DFT results

Sc4CNO2 (space group I4/mmm, No. 139) | MACE-MPA-0 (machine-learned potential) | bulk modulus B: 184 GPa
IrCo4S8 (space group C2/m, No. 12) | r²SCAN | modulus of elasticity in shear: 63.3 GPa | elastic modulus: 157 GPa | Poisson's ratio ν: 0.24 | density: 5.66 g/cm^3 | B: 96.4 GPa | Ranganathan–Ostoja-Starzewski anisotropy index: 0.28